Calculated properties

Calculations on a vacancy on the Cu sublattice in stannite-type Cu₂CdSiTe₄ with r2SCAN+rVV10 with HSE06 band edges yield a transition level above valence band (0/-1) of 0.04 eV and a transition level below conduction band (0/-1) of 1.25 eV. With DFT (r2SCAN), we obtain for MgRh₂Pt in Imma an interband ε2 (0.5 eV) of 138, an interband ε2 (0.75 eV) of 85, an interband ε2 (1 eV) of 52, an interband ε2 (1.25 eV) of 37, an interband ε2 (1.5 eV) of 29 and an interband ε2 (2 eV) of 17.